r2SCAN gives Ca2InGaN2 [P4mm] a formation energy from the elements of -0.8 eV atom⁻¹.

r2SCAN gives hexagonal YAuSi [No. 194] a compression modulus of 107 GPa.

r2SCAN gives tetragonal Pd6SnTe2 [No. 107] a Drude plasma frequency of 3.45 eV, a root-mean-square Fermi velocity of 4.60 ×10⁵ m/s, a figure of merit ρ_0λ of 21.2 ×10⁻¹⁶ Ω m², a minimum plasma frequency of 1.83 eV, a ħω_p (max) of 4.03 eV and a resistivity × MFP along the best axis of 15.7 ×10⁻¹⁶ Ω m².

r2SCAN predicts that hexagonal CaGaAl [No. 186] has an unscreened plasma energy of the conduction electrons of 2.13 eV, a lowest of the three principal unscreened plasma energies of 1.59 eV, a lowest plasmon energy of 13.15 eV, a solar absorptance of an opaque sample of 42 %, a visible light transmission (VLT) through a 10 nm film of 12 % and a hyperbolic window width of 0.00 eV.

r2SCAN + SOC predicts that trigonal Mo2Te3S [No. 156] has a r2SCAN gap with SOC of 0.26 eV.

vdW-DF2 gives tetragonal K3NaSn3Se8 [No. 125] a volume per atom of 34 Å³ per atom.

HSE06+D3 gives monoclinic C2HgN2Se2 [No. 14] (-2% [010] uniaxial strain) a calculated minimum direct band gap of 3.375 eV, an E_strain of 0.423 meV/atom and a σ_uniaxial (tensile > 0) of -0.219 GPa.

r2SCAN predicts that rhombohedral Nb2CuAl3 [No. 166] has an arithmetic mean of the Voigt and Reuss shear moduli of 125.3 GPa, a Young's modulus (Voigt–Reuss–Hill average) of 298.9 GPa, an elastic stiffness coefficient c11 of 323.6 GPa, an elastic stiffness coefficient c12 of 68.75 GPa, an elastic stiffness coefficient c13 of 82.12 GPa and an elastic stiffness coefficient c33 of 348.6 GPa.

r2SCAN with HSE06 band edges predicts that the diamond (111)–Zr5Si3 interface (remark: this method failed its lab check) has an electron injection barrier of 3.94 eV and a hole injection barrier of 1.36 eV.

r2SCAN+rVV10 predicts that KInCl3 [P-3] has an energy above the hull (EAH) of 0.0 meV/atom, a cohesive energy E_c of 3.26 eV atom⁻¹ and a density of 2.99 g/cm^3.

r2SCAN + SOC predicts that orthorhombic K2PdAs2 [No. 63] (remark: The undoped crystal's own electrons and holes change the coefficient by 10 μV/K or more up to 10¹⁸ per cm³ at 600 K and up to 10¹⁹ at 900 K, and the second set's often at heavier doping and lower temperature too. Those values hang on the gap, and on giving electrons and holes the same relaxation time. r2SCAN usually makes a gap too narrow. HSE06 gives these bands a gap of 1.53 eV) has an undoped Seebeck coefficient at 600 K of 107 μV/K and an undoped Seebeck coefficient at 900 K of 71 μV/K.

r2SCAN+D4 gives tetragonal KNa3Te2 [No. 115] an effective mass of electrons of 0.26 m_0.